Calculated properties

| Formula | Space group | System | Method | Remark | Result |
|---|---|---|---|---|---|
| rock salt PbTe | Fm$\bar{3}$m, No. 225 | holes | r2SCAN+SOC | The undoped crystal's own electrons and holes change the coefficient by 10 μV/K or more up to 10¹⁸ per cm³ at 300 K, up to 10¹⁹ at 600 K and up to 10²⁰ at 900 K, and the second set's often at heavier doping and lower temperature too. Those values hang on the gap, and on giving electrons and holes the same relaxation time. r2SCAN usually makes a gap too narrow. HSE06 gives these bands a gap of 0.20 eV | maximum S²σ/τ at room temperature 65 ×10¹⁰ W/(m K² s); maximum S²σ/τ at 600 K 140 ×10¹⁰ W/(m K² s); maximum S²σ/τ at 900 K 240 ×10¹⁰ W/(m K² s) |
| Rb2ZnI4 | P21/m | electrons | r2SCAN+SOC | - | maximum S²σ/τ at room temperature 4.9 ×10¹⁰ W/(m K² s); maximum S²σ/τ at 600 K 12 ×10¹⁰ W/(m K² s); maximum S²σ/τ at 900 K 17 ×10¹⁰ W/(m K² s) |
| InAlO$_3$ | P6$_3$/mmc, No. 194 | n-type carriers | r2SCAN+SOC | - | maximum S²σ/τ at room temperature 2.2 ×10¹⁰ W/(m K² s); maximum S²σ/τ at 600 K 6.1 ×10¹⁰ W/(m K² s); maximum S²σ/τ at 900 K 12 ×10¹⁰ W/(m K² s) |
| Y$_3$In$_3$TiS$_8$ | R$\bar{3}$m, No. 166 | holes | HSE06+SOC | - | maximum power factor divided by relaxation time at 900 K with a Seebeck coefficient magnitude of at least 100 μV/K 14 ×10¹⁰ W/(m K² s) |
| Ba$_2$SrAl$_2$As$_4$ | C2/m, No. 12 | n-type carriers | r2SCAN+SOC | The undoped crystal's own electrons and holes change the coefficient by 10 μV/K or more up to 10¹⁸ per cm³ at 600 K and up to 10¹⁹ at 900 K, and the second set's often at heavier doping and lower temperature too. Those values hang on the gap, and on giving electrons and holes the same relaxation time. r2SCAN usually makes a gap too narrow. HSE06 gives these bands a gap of 0.76 eV | maximum S²σ/τ at room temperature 4.5 ×10¹⁰ W/(m K² s); maximum S²σ/τ at 600 K 15 ×10¹⁰ W/(m K² s); maximum S²σ/τ at 900 K 27 ×10¹⁰ W/(m K² s) |
| BaCdPF | P4/nmm | electrons | HSE06+SOC | - | maximum S²σ/τ at room temperature 3.3 ×10¹⁰ W/(m K² s); maximum S²σ/τ at 600 K 9.7 ×10¹⁰ W/(m K² s); maximum S²σ/τ at 900 K 23 ×10¹⁰ W/(m K² s) |
| Rb$_3$PdH$_5$ | P4/mbm, No. 127 | holes | r2SCAN+SOC | - | maximum S²σ/τ at room temperature 4.0 ×10¹⁰ W/(m K² s); maximum S²σ/τ at 600 K 10 ×10¹⁰ W/(m K² s); maximum S²σ/τ at 900 K 15 ×10¹⁰ W/(m K² s) |
| ZnGeAsP | Cc, No. 9 | holes | HSE06+SOC | - | maximum S²σ/τ at room temperature 11 ×10¹⁰ W/(m K² s); maximum S²σ/τ at 600 K 35 ×10¹⁰ W/(m K² s); maximum S²σ/τ at 900 K 67 ×10¹⁰ W/(m K² s) |